{"compound": "Bi4As2Se3", "space_group": "P-3m1", "system": "Bi 4f7/2 core level", "method": "hybrid DFT (HSE06)", "binding energy from the valence band top [eV]": 156.01}
{"compound": "NaCaVF6", "space_group": "P4_2nm", "system": "calcium 2p3/2 core state", "method": "r2SCAN+U", "binding energy from the valence band top [eV]": 348.29}
{"compound": "Ga4SbAs3", "space_group": "P-43m", "system": "antimony 3d5/2 core state", "method": "hybrid DFT (HSE06)", "binding energy from the valence band top [eV]": 524.69}
{"compound": "zinc dicyanamide", "space_group": "Pnma", "system": "carbon 1s core state, reference: graphite, in space group 194", "method": "DFT (r2SCAN)", "binding energy from the valence band top [eV]": 285.54, "binding energy shift [eV]": 1.14, "initial state part of the shift [eV]": -0.55, "screening part of the shift [eV]": 1.69}
{"compound": "silver phosphate", "space_group": "P-43n", "system": "phosphorus 2p3/2 core state", "method": "hybrid DFT (HSE06)", "binding energy from the valence band top [eV]": 130.87}
{"compound": "cubic perovskite calcium titanate", "system": "oxygen 1s core state", "method": "hybrid DFT (HSE06)", "binding energy from the valence band top [eV]": 526.54}
{"compound": "InSbS3", "space_group": "Pnma", "system": "indium 3d5/2 core state", "method": "hybrid DFT (HSE06)", "binding energy from the valence band top [eV]": 440.68}
{"compound": "BiSc3S6", "space_group": "P21/m", "system": "Sc 2p core level, reference: scandium, in space group 194", "method": "DFT (r2SCAN)", "binding energy from the valence band top [eV]": 399.45, "binding energy shift [eV]": 1.15, "initial state part of the shift [eV]": -0.04, "screening part of the shift [eV]": 1.19}
{"compound": "scandium thiophosphate", "space_group": "P-1", "system": "scandium 2p3/2 core state", "method": "hybrid DFT (HSE06)", "binding energy from the valence band top [eV]": 399.04}
{"compound": "InAl2N3", "space_group": "Cmc2_1", "system": "nitrogen 1s core state, reference: TiN, in space group 225", "method": "DFT (r2SCAN)", "binding energy from the valence band top [eV]": 394.73, "binding energy shift [eV]": -2.44, "initial state part of the shift [eV]": -3.52, "screening part of the shift [eV]": 1.08}
{"compound": "MgCrV(PO4)2F2", "space_group": "P-1", "system": "P 2p3/2 core level", "method": "r2SCAN+U", "binding energy from the valence band top [eV]": 134.15}
{"compound": "β′-molybdenum trioxide", "space_group": "P2_1/c", "system": "molybdenum 3d5/2 core state", "method": "hybrid DFT (HSE06)", "binding energy from the valence band top [eV]": 228.85}
{"compound": "h-boron nitride", "space_group": "P6_3/mmc", "system": "boron 1s core state", "method": "hybrid DFT (HSE06)", "binding energy from the valence band top [eV]": 187.64}
{"compound": "cinnabar-type mercury selenide", "system": "selenium 3d core state, reference: 2H-NbSe2, in space group 194", "method": "DFT (r2SCAN)", "binding energy from the valence band top [eV]": 53.34, "binding energy shift [eV]": 0.24, "initial state part of the shift [eV]": 0.00, "screening part of the shift [eV]": 0.24}
{"compound": "pyrochlore calcium pyrotantalate", "system": "oxygen 1s core state, reference: IrO2, in space group 136", "method": "DFT (r2SCAN)", "binding energy from the valence band top [eV]": 529.02, "binding energy shift [eV]": -0.98, "initial state part of the shift [eV]": -2.51, "screening part of the shift [eV]": 1.53}
{"compound": "tetragonal spinel Cu2GeO4", "system": "germanium 3d core state, reference: germanium, in space group 227", "method": "DFT (r2SCAN)", "binding energy from the valence band top [eV]": 29.29, "binding energy shift [eV]": -0.07, "initial state part of the shift [eV]": -0.78, "screening part of the shift [eV]": 0.71}